Simulation summary

Crystal	Symmetry	Method	Remark	Result
MnGe	P6/mmm, no. 191	PET-OMat-S (machine-learned potential)	-	unit cell volume 90.27 Å³; number of atoms in the cell 6; volume per atom 15.05 Å³
Rh3Sn	P6_3/mmc, no. 194	r²SCAN+SOC	-	unit cell volume 120.9 Å³; number of atoms in the cell 8
ScGa5As	I-4m2, no. 119	r2SCAN meta-GGA	-	unit cell volume (42 atoms) 806.8 Å³
Pt2HgTe	P-6m2, no. 187	r²SCAN+rVV10	-	unit cell volume 82.04 Å³; number of atoms in the cell 4; volume per atom 20.51 Å³
Ag4PtSe3	P2_1/c, no. 14	r²SCAN+rVV10	-	unit cell volume 644.8 Å³; number of atoms in the cell 32; volume per atom 20.15 Å³
TiNbAlC	P-6m2	DFT-LDA	-	unit cell volume 109.9 Å³; number of formula units Z 2
KCuInGaTe4	I-4, no. 82	HSE06 hybrid DFT	doubtful: it relaxed to a cell whose proportions differ from the given one's by over 8%	unit cell volume (16 atoms) 552.4 Å³
Ta5MoSi2	P-4m2, no. 115	r²SCAN+SOC	-	unit cell volume 129.5 Å³; number of atoms in the cell 8; volume per atom 16.19 Å³
SnCSi	P-3m1, no. 164	HSEsol+SOC	-	unit cell volume (6 atoms) 101.5 Å³
Al2Ti	Fm-3m, no. 225	DFT (PBEsol)	-	unit cell volume (12 atoms) 232.3 Å³; volume per atom 19.36 Å³
Cs2MnF2Cl4	I4/mmm, no. 139	PET-OMat-S (machine-learned potential)	-	unit cell volume (Z = 2) 535.8 Å³; volume per atom 29.77 Å³
CaYF5	P4/mmm, no. 123	r2SCAN meta-GGA	-	unit cell volume 85.47 Å³; number of atoms in the cell 7
LaCoRuAs2	Cccm, no. 66	r2SCAN meta-GGA	-	unit cell volume (Z = 4) 366.4 Å³
defect chalcopyrite CdAl2Se4	-	r²SCAN+rVV10	-	unit cell volume 357.4 Å³; number of atoms in the cell 14
Rb2Mn3ZrF12	R-3m	PBE+U	-	unit cell volume (hexagonal axes) 1028 Å³; number of formula units Z 3
CsScTe2	P6_3/mmc, no. 194	DFT-LDA	-	unit cell volume 264.0 Å³; number of formula units Z 2; volume per atom 33.00 Å³
CuSnAs	P6_3mc, no. 186	PET-MAD-S 1.6 (machine-learned potential)	-	unit cell volume 136.4 Å³; number of atoms in the cell 6
CdZnZr2N4	P3m1, no. 156	HSE06 hybrid DFT	-	unit cell volume 104.0 Å³; number of formula units Z 1
TaW3S2Se6	Pm, no. 6	GFN1-xTB (tight binding)	-	unit cell volume 216.5 Å³; number of formula units Z 1
CaY2ZrO6	R3, no. 146	SevenNet-0+D3(BJ) (machine-learned potential)	-	unit cell volume (hexagonal axes, Z = 3) 425.0 Å³; volume per atom 14.17 Å³
CrMn7Si2B3	Pmmn, no. 59	r2SCAN meta-GGA	-	unit cell volume (26 atoms) 276.1 Å³
LaW2SiGeC	P4mm, no. 99	DFT (PBEsol)	-	unit cell volume 97.94 Å³; number of atoms in the cell 6
BaSr2Cu3O6	C2/m, no. 12	HSE06 hybrid DFT	-	unit cell volume (Z = 2) 332.7 Å³
Ga5AlN5Sb	P3m1, no. 156	DFT (PBEsol)	-	unit cell volume (Z = 1) 163.5 Å³; volume per atom 13.62 Å³
half-Heusler ZrCoSb	F-43m	vdW-DF2	-	unit cell volume 244.0 Å³; number of atoms in the cell 12
ZnSiS3	Cc, no. 9	DFT (PBEsol)	-	unit cell volume (20 atoms) 406.5 Å³
TlSnSbSe3	P3m1, no. 156	r²SCAN+rVV10	-	unit cell volume (Z = 1) 167.2 Å³
MgAl8	I4/mmm, no. 139	HSE06 hybrid DFT	-	unit cell volume 304.3 Å³; number of atoms in the cell 18; volume per atom 16.90 Å³
NiCr2SnO6	R3, no. 146	rigid-ion Morse (force field)	-	unit cell volume (hexagonal axes, 30 atoms) 314.5 Å³
Fe9Ge	C2/m, no. 12	HSE06 hybrid DFT	-	unit cell volume 250.2 Å³; number of formula units Z 2
ErNbO4	I-4m2, no. 119	SevenNet-0 (machine-learned potential)	-	unit cell volume 179.7 Å³; number of atoms in the cell 12
HgCdTe2	Fdd2, no. 43	DFT (PBEsol)	-	unit cell volume 1102 Å³; number of formula units Z 8; volume per atom 34.45 Å³